DFT results

crystal	space group	theory	result
LiMg3Mn2H12	P-4m2	DFT-r2SCAN	volume of the unit cell 137.9 Å³; number of formula units Z 1
Ta2Ge	I4/mcm	DFT-r2SCAN	volume of the unit cell (Z = 4) 200.8 Å³
TcNi2B2	C2/m	DFT-r2SCAN	volume of the unit cell (Z = 4) 184.4 Å³
Ca2ZrNbO6	I4/m	SevenNet-l3i5 (machine-learned potential)	volume of the unit cell 264.0 Å³; number of formula units Z 2; volume per atom 13.20 Å³